Computed values

* Na3Cr2MoO6 (space group C2/m): r2SCAN+U Vzz at the Cr nucleus 0.45 ×10²¹ V/m², ηQ(Cr) 0.21, magnitude of CQ(Cr) 1.62 MHz, highest ν_NQR(Cr) 0.815 MHz, Vzz at the Mo nucleus 2.66 ×10²¹ V/m², ηQ(Mo) 0.11
* Y2Rh5Zn2In (space group P4/mbm): r2SCAN Vzz at the In nucleus -2.58 ×10²¹ V/m², ηQ(In) 0.00, magnitude of CQ(In) 48.2 MHz, highest ν_NQR(In) 8.03 MHz
* FeCuZn2 (space group R-3m): r2SCAN Vzz at the Fe nucleus 3.81 ×10²¹ V/m², ηQ(Fe) 0.00, Vzz at the Cu nucleus 2.07 ×10²¹ V/m², ηQ(Cu) 0.00, magnitude of CQ(Cu) 11.0 MHz, highest ν_NQR(Cu) 5.50 MHz
* ordered Sn0.5Ge0.5Se (space group P21/m): r2SCAN+rVV10 Vzz at the Sn nucleus -2.10 ×10²¹ V/m², Vzz at the Ge nucleus -0.96 ×10²¹ V/m², magnitude of CQ(Ge) 4.54 MHz, highest ν_NQR(Ge) 0.753 MHz
* V6WRu (space group Amm2): r2SCAN Vzz at the W nucleus -7.00 ×10²¹ V/m², ηQ(W) 0.52, Vzz at the Ru nucleus 0.45 ×10²¹ V/m², ηQ(Ru) 0.07, magnitude of CQ(Ru) 5.05 MHz, highest ν_NQR(Ru) 1.51 MHz
* K2SrCdBi2 (space group Pmc21): r2SCAN+rVV10 Vzz at the Sr nucleus 1.93 ×10²¹ V/m², ηQ(Sr) 0.04, magnitude of CQ(Sr) 14.2 MHz, highest ν_NQR(Sr) 2.37 MHz, Vzz at the Cd nucleus -3.97 ×10²¹ V/m², ηQ(Cd) 0.97
* Sc2RhPdGa4 (space group Amm2): r2SCAN Vzz at the Rh nucleus 3.98 ×10²¹ V/m², ηQ(Rh) 0.56, Vzz at the Pd nucleus 5.15 ×10²¹ V/m², ηQ(Pd) 0.30, magnitude of CQ(Pd) 82.2 MHz, highest ν_NQR(Pd) 24.2 MHz
* CaRuRhAs2 (space group I-4m2): r2SCAN Vzz at the Ca nucleus -1.19 ×10²¹ V/m², ηQ(Ca) 0.00, magnitude of CQ(Ca) 1.17 MHz, highest ν_NQR(Ca) 0.251 MHz, Vzz at the Rh nucleus 1.66 ×10²¹ V/m², ηQ(Rh) 0.00
* Cu2Te2O5Br2 (space group P-4): r2SCAN+U Vzz at the Cu nucleus -12.5 ×10²¹ V/m², ηQ(Cu) 0.26, magnitude of CQ(Cu) 66.8 MHz, highest ν_NQR(Cu) 33.8 MHz, Vzz at the Te nucleus -45.9 ×10²¹ V/m², ηQ(Te) 0.47
* BaLaAgS3 (space group Pnma): r2SCAN+rVV10 Vzz at the Ag nucleus 5.04 ×10²¹ V/m², ηQ(Ag) 0.39, Vzz at the Ba nucleus 2.62 ×10²¹ V/m², ηQ(Ba) 0.97, magnitude of CQ(Ba) 14.9 MHz, highest ν_NQR(Ba) 8.57 MHz
* Mg2Rh2B (space group Cmmm): r2SCAN Vzz at the Mg nucleus -1.14 ×10²¹ V/m², ηQ(Mg) 0.28, magnitude of CQ(Mg) 5.48 MHz, highest ν_NQR(Mg) 1.62 MHz, Vzz at the Rh nucleus -6.57 ×10²¹ V/m², ηQ(Rh) 0.71
* Mg3In4Ga (space group C2/m): r2SCAN Vzz at the Ga nucleus -8.28 ×10²¹ V/m², ηQ(Ga) 0.19, magnitude of CQ(Ga) 34.2 MHz, highest ν_NQR(Ga) 17.2 MHz
* LiTlPbO4 (space group Imma): r2SCAN Vzz at the Pb nucleus 11.3 ×10²¹ V/m², ηQ(Pb) 0.86
* Ca4Mn2Al2O11 (space group Fmmm): r2SCAN+U Vzz at the Mn nucleus 1.09 ×10²¹ V/m², ηQ(Mn) 0.12, magnitude of CQ(Mn) 8.72 MHz, highest ν_NQR(Mn) 2.61 MHz
* lithium hexafluorohafnate (Li2HfF6) (space group P-31m): r2SCAN Vzz at the Li nucleus -0.025 ×10²¹ V/m², ηQ(Li) 0.00, magnitude of CQ(Li) 0.024 MHz, highest ν_NQR(Li) 0.012 MHz, Vzz at the Hf nucleus -5.00 ×10²¹ V/m², ηQ(Hf) 0.00
* Li2Mn2As2H (space group I4/mmm): r2SCAN Vzz at the H nucleus -0.40 ×10²¹ V/m², ηQ(H) 0.00, magnitude of CQ(H) 0.028 MHz, highest ν_NQR(H) 0.021 MHz